Calculated properties

PET-OMat-S (machine-learned potential) predicts that cubic LaTiO3 (Pm-3m) has a unit cell volume of 62.03 Å³ and a number of atoms in the cell of 5.

DFT (r2SCAN) predicts that Cu4Ni3O7 (P1) has a unit cell volume (Z = 1) of 133.3 Å³.

MACE-MPA-0 (machine-learned potential) predicts that Mg2ZrTiO6 (P4/mmm) has a unit cell volume (10 atoms) of 129.4 Å³.

DFT-PBEsol gives LiNi2Si (Fm-3m) a unit cell volume (16 atoms) of 164.3 Å³ and a volume per atom of 10.27 Å³.

PET-OMAD-S (machine-learned potential) predicts that rock-salt GaN (Fm-3m) has a unit cell volume (Z = 4) of 75.28 Å³.

PET-OMat-S (machine-learned potential) predicts that Ba2ZnSn (P21/m) has a unit cell volume of 310.3 Å³ and a number of formula units Z of 2.

DFT (r2SCAN) gives NH4Cu2F5 (Cc) a unit cell volume (Z = 4) of 469.4 Å³.

r2SCAN+rVV10 gives TbFeSi (P4/nmm) a unit cell volume of 108.2 Å³ and a number of atoms in the cell of 6.

hybrid DFT (HSE06) predicts that corundum-type Mg4Ta2O9 (P-3c1) has a unit cell volume of 322.6 Å³, a number of atoms in the cell of 30 and a volume per atom of 10.75 Å³.

DFT (r2SCAN) predicts that ordered In0.125Al0.875As (Pmm2) has a unit cell volume (16 atoms) of 375.9 Å³.

DFT-PBEsol gives Ba2SbVO6 (Pm) a unit cell volume of 174.6 Å³ and a number of atoms in the cell of 10.

DFT (r2SCAN) gives NiSn4 (Ccce) a unit cell volume (20 atoms) of 456.6 Å³.